Simulation summary

| formula | symmetry | case | functional | result |
|---|---|---|---|---|
| Rh3BiO6 | Cmmm, No. 65 | 600 K | r²SCAN | third-order force as a percentage of the second-order force for classical thermal displacements 18; percentage share of four-phonon interactions in the scattering of heat-conducting phonons 13; Wigner coherence term as a percentage of total κL 4 |
| rhombohedral graphite (C) | - | 300 K | r²SCAN+rVV10 | third-order force as a percentage of the second-order force for classical thermal displacements 8; Wigner coherence term as a percentage of total κL 0.00 |
| hexagonal BaBr2 | P-62m, No. 189 | 300 K | r²SCAN+rVV10 | third-order force as a percentage of the second-order force for classical thermal displacements 21; percentage share of four-phonon interactions in the scattering of heat-conducting phonons 16; Wigner coherence term as a percentage of total κL 27 |
| CeCsTe4 | P4/nbm, No. 125 | 300 K | r²SCAN+rVV10 | third-order force as a percentage of the second-order force for classical thermal displacements 24; percentage share of four-phonon interactions in the scattering of heat-conducting phonons 7; Wigner coherence term as a percentage of total κL 9 |
| Ru2Gd5O12 | C2/m, No. 12 | 300 K | r²SCAN | third-order force as a percentage of the second-order force for classical thermal displacements 15; percentage share of four-phonon interactions in the scattering of heat-conducting phonons 3; Wigner coherence term as a percentage of total κL 4 |
| AgRuP2O8 | C2/m, No. 12 | 600 K | r²SCAN | third-order force as a percentage of the second-order force for classical thermal displacements 20; percentage share of four-phonon interactions in the scattering of heat-conducting phonons 35; Wigner coherence term as a percentage of total κL 32 |
| In2CuAgTe2Se2 | C2, No. 5 | 300 K | r²SCAN+rVV10 | third-order force as a percentage of the second-order force for classical thermal displacements 23; percentage share of four-phonon interactions in the scattering of heat-conducting phonons 27; Wigner coherence term as a percentage of total κL 5 |
| TbRbS2 | R-3m, No. 166 | 300 K | r²SCAN+rVV10 | third-order force as a percentage of the second-order force for classical thermal displacements 20; percentage share of four-phonon interactions in the scattering of heat-conducting phonons 11; Wigner coherence term as a percentage of total κL 2 |
| NbAs | I41md, No. 109 | 300 K | r²SCAN | third-order force as a percentage of the second-order force for classical thermal displacements 13; percentage share of four-phonon interactions in the scattering of heat-conducting phonons 8; Wigner coherence term as a percentage of total κL 0.00 |
| RhTe6I3 | R-3c, No. 167 | 300 K | r²SCAN+rVV10 | third-order force as a percentage of the second-order force for classical thermal displacements 18; percentage share of four-phonon interactions in the scattering of heat-conducting phonons 16; Wigner coherence term as a percentage of total κL 11 |
| Ba2AgP2O8 | C2/m, No. 12 | 600 K | r²SCAN | third-order force as a percentage of the second-order force for classical thermal displacements 21; percentage share of four-phonon interactions in the scattering of heat-conducting phonons 18; Wigner coherence term as a percentage of total κL 17 |
| BaSiO3 | C2/c | at 600 K | r²SCAN | third-order force as a percentage of the second-order force for classical thermal displacements 20; percentage share of four-phonon interactions in the scattering of heat-conducting phonons 11; Wigner coherence term as a percentage of total κL 20 |
| In3AsTe3 | Cm, No. 8 | 600 K | r²SCAN+rVV10 | third-order force as a percentage of the second-order force for classical thermal displacements 28; percentage share of four-phonon interactions in the scattering of heat-conducting phonons 34; Wigner coherence term as a percentage of total κL 8 |
| Ba4KSb3O | I4/mcm, No. 140 | 300 K | r²SCAN+rVV10 | third-order force as a percentage of the second-order force for classical thermal displacements 21; percentage share of four-phonon interactions in the scattering of heat-conducting phonons 16; Wigner coherence term as a percentage of total κL 8 |
| InTeBr | P21/c, No. 14 | 300 K | r²SCAN+rVV10 | third-order force as a percentage of the second-order force for classical thermal displacements 21; percentage share of four-phonon interactions in the scattering of heat-conducting phonons 19; Wigner coherence term as a percentage of total κL 10 |
| Ga2GeTe | I-42d | at 600 K | r²SCAN+rVV10 | third-order force as a percentage of the second-order force for classical thermal displacements 25; percentage share of four-phonon interactions in the scattering of heat-conducting phonons 19; Wigner coherence term as a percentage of total κL 4 |
| K4GeO4 | P-1, No. 2 | 300 K | r²SCAN | third-order force as a percentage of the second-order force for classical thermal displacements 20; percentage share of four-phonon interactions in the scattering of heat-conducting phonons 17; Wigner coherence term as a percentage of total κL 38 |
| MnOSe | Pnma | at 300 K | r²SCAN+rVV10 | third-order force as a percentage of the second-order force for classical thermal displacements 18; percentage share of four-phonon interactions in the scattering of heat-conducting phonons 4; Wigner coherence term as a percentage of total κL 0.00 |
| PdRb2F6 | P63mc, No. 186 | 300 K | r²SCAN | third-order force as a percentage of the second-order force for classical thermal displacements 20; percentage share of four-phonon interactions in the scattering of heat-conducting phonons 24; Wigner coherence term as a percentage of total κL 24 |
| Ca2MnAs2 | Ibam | at 300 K | r²SCAN | third-order force as a percentage of the second-order force for classical thermal displacements 19; percentage share of four-phonon interactions in the scattering of heat-conducting phonons 7; Wigner coherence term as a percentage of total κL 5 |
| MgNi2F6 | P-31m | at 600 K | r²SCAN+U | third-order force as a percentage of the second-order force for classical thermal displacements 27; percentage share of four-phonon interactions in the scattering of heat-conducting phonons 12; Wigner coherence term as a percentage of total κL 11 |
| MoGa2MnO6 | C2/c, No. 15 | 300 K | r²SCAN+U | third-order force as a percentage of the second-order force for classical thermal displacements 16; percentage share of four-phonon interactions in the scattering of heat-conducting phonons 4; Wigner coherence term as a percentage of total κL 4 |
| β-CoB4O7 | - | 600 K | r²SCAN+U | third-order force as a percentage of the second-order force for classical thermal displacements 14; percentage share of four-phonon interactions in the scattering of heat-conducting phonons 8; Wigner coherence term as a percentage of total κL 12 |
| ZnSrBaS3 | Pnma, No. 62 | 600 K | r²SCAN+rVV10 | third-order force as a percentage of the second-order force for classical thermal displacements 27; percentage share of four-phonon interactions in the scattering of heat-conducting phonons 9; Wigner coherence term as a percentage of total κL 16 |
| Mo2Y5O12 | Pmn21, No. 31 | 300 K | r²SCAN+U | third-order force as a percentage of the second-order force for classical thermal displacements 16; percentage share of four-phonon interactions in the scattering of heat-conducting phonons 7; Wigner coherence term as a percentage of total κL 15 |
| SnBa2S4 | P21/c, No. 14 | 300 K | r²SCAN+rVV10 | third-order force as a percentage of the second-order force for classical thermal displacements 19; percentage share of four-phonon interactions in the scattering of heat-conducting phonons 14; Wigner coherence term as a percentage of total κL 36 |
| HfZn2O4 | C2/m, No. 12 | 600 K | r²SCAN | third-order force as a percentage of the second-order force for classical thermal displacements 25; percentage share of four-phonon interactions in the scattering of heat-conducting phonons 15; Wigner coherence term as a percentage of total κL 7 |
| Nb2SrO4 | Pbcm, No. 57 | 600 K | r²SCAN | third-order force as a percentage of the second-order force for classical thermal displacements 15; percentage share of four-phonon interactions in the scattering of heat-conducting phonons 6; Wigner coherence term as a percentage of total κL 4 |
| MgAu2F8 | P21/c | at 300 K | r²SCAN | third-order force as a percentage of the second-order force for classical thermal displacements 18; percentage share of four-phonon interactions in the scattering of heat-conducting phonons 16; Wigner coherence term as a percentage of total κL 17 |
| BiZnSr2P | P21/m, No. 11 | 600 K | r²SCAN+rVV10 | third-order force as a percentage of the second-order force for classical thermal displacements 30; percentage share of four-phonon interactions in the scattering of heat-conducting phonons 16; Wigner coherence term as a percentage of total κL 12 |
| SnCa5Se6 | C2/m, No. 12 | 600 K | r²SCAN+rVV10 | third-order force as a percentage of the second-order force for classical thermal displacements 28; percentage share of four-phonon interactions in the scattering of heat-conducting phonons 20 |
| beta-OsP4 | - | 300 K | r²SCAN | third-order force as a percentage of the second-order force for classical thermal displacements 11; percentage share of four-phonon interactions in the scattering of heat-conducting phonons 1; Wigner coherence term as a percentage of total κL 0.00 |